| crystal | space group | case | method | remark | result |
|---|---|---|---|---|---|
| MnTiO4 | P2/c, no. 13 | (001) surface plane, 4.9 Å thick film | LDA | not the ground state | largest single-site spin moment (m_max) 2.806 μ_B |
| SiMnSe4 | C2/m | +0.5% biaxial strain in the (100) plane | HSE12s | - | largest single-site spin moment (m_max) 4.021 μ_B |
| CsErCdTe3 | Cmcm | - | r²SCAN | - | largest single-site spin moment (m_max) 2.842 μ_B |
| VBaF6 | R-3, no. 148 | - | PBEsol+U | - | largest single-site spin moment (m_max) 0.972 μ_B |
| CrYF6 | R-3, no. 148 | -4.5% biaxial strain parallel to (0001) | PBEsol | - | largest single-site spin moment (m_max) 2.493 μ_B; E(ε) − E(0) 1.398 meV atom⁻¹; mean in-plane stress (negative in compression) -0.381 GPa |
| SnMnCl6 | P312, no. 149 | same cell size and shape as MgSnCl6 | HSE06 | - | largest single-site spin moment (m_max) 4.544 μ_B |
| MnNa2RbO4 | I-4, no. 82 | same cell size and shape as RbNa2ReO4 | DD-r2SCANH | - | largest single-site spin moment (m_max) 1.939 μ_B |
| EuH2 | Pnma | - | r²SCAN | - | largest single-site spin moment (m_max) 6.524 μ_B |
| ramsdellite-type titanium(IV) oxide | - | Ca on the Ti site (Ca_Ti), Ca doping level: 6.25% | r²SCAN | - | largest single-site spin moment (m_max) 0.481 μ_B |
| KNiRhCl6 | P-31m | - | vdW-DF-cx | - | largest single-site spin moment (m_max) 1.263 μ_B |
| Ni3PtO6 | R3, no. 146 | - | r²SCAN | - | largest single-site spin moment (m_max) 1.606 μ_B |
| Bi2FeF8 | C2/m, no. 12 | - | r²SCAN | - | largest single-site spin moment (m_max) 3.531 μ_B |
| AuUP2 | I4/mmm, no. 139 | - | LDA (VWN) | doubtful | largest single-site spin moment (m_max) 0.000 μ_B |
| MnBa2B2O6 | C2/m, no. 12 | (100) surface plane, 12.5 Å thick film | PBEsol | not the ground state | largest single-site spin moment (m_max) 4.286 μ_B |
| vanadium(IV) selenide | R3m, no. 160 | under 2 GPa pressure | r²SCAN | - | largest single-site spin moment (m_max) 1.047 μ_B |
| HgCd5Se6 | P31m, no. 157 | Au on the Cd site (Au_Cd) (site 2 of 2), substituted fraction x = 1/15 | HSE12 | - | largest single-site spin moment (m_max) 0.210 μ_B |
| CrCoY2O6 | R-3, no. 148 | - | PBEsol+U+SOC | - | largest single-site spin moment (m_max) 2.564 μ_B; max. abs. orbital moment on a single atom 0.023 μ_B |
| Ag2CuF4 | Cmce | +0.5% biaxial strain in the (001) plane | SCAN | - | largest single-site spin moment (m_max) 0.741 μ_B |
| Ag2Co2TeO6 | C2/m | - | OFR2 | - | largest single-site spin moment (m_max) 2.592 μ_B |
| MoCu2Cl6 | R3, no. 146 | 2D sheet, N = 2 layers | HSE06+D3(BJ) | - | largest single-site spin moment (m_max) 1.598 μ_B |
| VMgI4 | R-3m, no. 166 | +3.6% uniaxial strain parallel to [11-20] | optB88-vdW+U | - | largest single-site spin moment (m_max) 2.737 μ_B |
| SnCoF6 | I4/m, no. 87 | magnetic ordering: ferromagnetic | vdW-DF-cx | - | largest single-site spin moment (m_max) 2.645 μ_B |
| MgV2O5 | Cmcm | - | LAK | - | largest single-site spin moment (m_max) 1.032 μ_B |
| GdKTe2 | R-3m, no. 166 | - | LDA | - | largest single-site spin moment (m_max) 6.902 μ_B |